formula  space group  functional  result
TlGe₅₂Bi  R3m, No. 160  r²SCANh  unit cell volume (hexagonal axes, Z = 3) 3754 Å³; volume per atom 23.17 Å³
Ni₂Si  P-62m, No. 189  DFT-r2SCAN  unit cell volume (Z = 3) 96.48 Å³
Ca₂NiAl₃  P6₃/mmc, No. 194  DFT-r2SCAN  unit cell volume 232.3 Å³; number of atoms in the cell 12
BaSrSO  I-4m2, No. 119  r²SCAN+rVV10  unit cell volume (Z = 4) 397.3 Å³